Compound & Symmetry & Functional & Hyperbolic bandwidth [eV] & Average imaginary part of the interband relative permittivity (800–2500 nm) \\
\hline
Na$_3$Ba(O$_2$)$_4$ & I4/mmm & r2SCAN & 0.62 & 3.2 \\
Sr$_2$MgCu$_4$Ge$_3$ & P$\bar{4}$m2 & r2SCAN & 0.00 & 27 \\
Ta4CuB & P4/mcc & r2SCAN & 0.00 & 44 \\
CuIn & Cmcm & r2SCAN & 0.00 & 41 \\
La$_8$PTe$_4$S$_3$ & R$\bar{3}$m & r2SCAN+rVV10 & 0.23 & 29 \\
Zr2Ir2Ga & Immm & r2SCAN & 0.00 & 36 \\
Y$_3$S$_4$ & C2/m & r2SCAN & 0.15 & 3.5 \\
Ca2LaIr9 & R-3m & r2SCAN & 0.00 & 64 \\
BaNi2P2 & Fddd & r2SCAN & 0.00 & 35 \\
TiNbRh$_2$ & P4/mmm & r2SCAN & 0.00 & 46 \\
Sr$_2$Pt$_7$GaP$_3$ & I$\bar{4}$m2 & r2SCAN & 0.00 & 35 \\
NiCu$_4$ & R$\bar{3}$m & r2SCAN & 0.00 & 28 \\
WRh$_8$ & I4/mmm & r2SCAN & 0.00 & 86 \\
Ba$_2$MgZn$_3$Al$_4$ & P$\bar{4}$m2 & r2SCAN & 0.00 & 23 \\
CaNi$_6$Ga$_6$ & Immm & r2SCAN & 0.00 & 40 \\
Ca$_2$LaAg$_6$ & P6/mmm & r2SCAN & 0.00 & 28 \\
La$_4$NiAu$_3$ & Pmm2 & r2SCAN & 0.00 & 33 \\
Sc$_4$IrPt$_5$ & C2/m & r2SCAN & 0.00 & 44 \\
Mo$_2$Rh$_2$Pt & C2/c & r2SCAN & 0.00 & 73 \\
Y6Ni2Zn & Immm & r2SCAN & 0.00 & 39 \\
BaAg2Au & R-3m & r2SCAN & 0.00 & 28 \\
Sc$_4$RhCu$_3$ & Pmmm & r2SCAN & 0.00 & 19 \\
Ca$_2$LaAu$_2$ & P2$_1$/m & r2SCAN & 0.00 & 33 \\
SrCaCu & Cmcm & r2SCAN & 0.00 & 25 \\